First-principles data

orthorhombic K4Sb2O5 [No. 38] | PBE | conventional cell volume (Z = 2) 481.5 Å³
orthorhombic Mg9Tb11Ni4 [No. 65] | PBE | unit cell volume 1173 Å³ | number of formula units Z 2